At the r²SCAN level, Al6Ca4O12S in I-43m, #217 shows a bulk modulus of 95 GPa. At the r²SCAN+rVV10 level, Mg2CdZnS4 in I-42m shows a density of 3.32 g/cm³, an energy above competing phases of 35 meV/atom and a cohesive energy of 3.61 eV/atom. At the r²SCAN level, Ag4AlZn4 in I4/mmm, #139 shows an absorption of a small sphere in water (400 to 700 nm) of 12 μm²/μm³ and an absorption of a small sphere in water (700 to 1350 nm) of 2.4 μm²/μm³. At the r²SCAN level, NaAgZrSe3 in P21/m shows a hole mass (along b) of 0.30 m_e, a hole mass (at 13° from [101]) of 1.4 m_e and a hole mass (along [10−1]) of 4.2 m_e. According to r²SCAN, hexagonal perovskite Ba3DyO9Ru2 has an electron density of states mass of 14 m_e, an effective density of conduction states at 300 K of 1.3e+21 per cm³, a distance to the next conduction band of its spin of 0.00 eV, a hole mass of 4.6 m_e, a hole density of states mass of 6.2 m_e and an effective density of valence states at 300 K of 3.9e+20 per cm³. According to r²SCAN+rVV10, I6NaNp in R-3, #148 has an electron mass (in the ab plane) of 2.7 m_e and an electron mass (along c) of 11 m_e. At the r²SCAN+rVV10 level, Au8Br8Cs8I15Mn in P1, #1 shows a shear modulus of 7 GPa and a Young's modulus of 18 GPa. At the r²SCAN level, MnS14Sn2Y6 in P3, #143 shows a sizes of spin moments (with spin-orbit coupling, Mn) of 4.24 μB. At the r²SCAN and HSE06 level, MnCr2Se2S2 in F-43m (remark: signs depend on the cell's orientation) shows a piezoelectric stress coefficient (e14) of 0.02 C/m². At the r²SCAN level, AuInSr4 in Pnma, #62 shows a field gradient Vzz (In) of 15.7 ×10²¹ V/m², a field gradient's asymmetry (In) of 0.34, a quadrupole coupling size (In) of 294 MHz and a highest NQR line (In) of 48.5 MHz. At the r²SCAN+rVV10 level, glassy SnGeTe (atomic ratio Sn:Ge:Te = 12:50:38) (remark: a learned potential made the glass) shows a harmonic heat capacity (500 K) of 0.248 J/(g K) and a harmonic heat capacity (600 K) of 0.249 J/(g K). According to r²SCAN with HSE06 band edges, an O antisite on the P site in LaOPZn in P4/nmm, #129 (optimal growth conditions for forming the defect) has a formation energy with Fermi level at valence band top (charge +1) of 1.02 eV, a formation energy with Fermi level at valence band top (charge 0) of 2.40 eV and a formation energy with Fermi level at valence band top (charge -1) of 3.27 eV. At the r²SCAN+D3(BJ) level, C3H6N10O3 in P1, #1 (at 8 GPa) (remark: doubtful) shows a hole mass (harmonic mean over directions) of 1.779 m_e. At the r²SCAN with spin–orbit coupling level, In3Ru in P4_2/mnm, #136 (remark: The undoped crystal's own electrons and holes change the coefficient by 10 μV/K or more up to 10¹⁹ per cm³ at 600 K and up to 10²⁰ at 900 K, and the second set's often at heavier doping and lower temperature too. Those values hang on the gap, and on giving electrons and holes the same relaxation time. HSE06 gives these bands a gap of 0.56 eV) shows a undoped Seebeck coefficient (300 K) of 339 μV/K, a undoped Seebeck coefficient (600 K) of 233 μV/K and a undoped Seebeck coefficient (900 K) of 167 μV/K. At the r²SCAN+rVV10 level, La3PuRb3Se8 in R-3m, #166 shows a field gradient Vzz (Rb) of -4.00 ×10²¹ V/m², a field gradient's asymmetry (Rb) of 0.14, a quadrupole coupling size (Rb) of 12.9 MHz, a highest NQR line (Rb) of 6.48 MHz, a field gradient Vzz (La) of 6.08 ×10²¹ V/m² and a field gradient's asymmetry (La) of 0.25. At the r²SCAN level, ilmenite-type CdGeO3 shows an electron Frohlich coupling of 1.10, an electron polaron binding of 75 meV, an electron polaron mass of 0.28 m_e and a mean longitudinal polar phonon of 67 meV.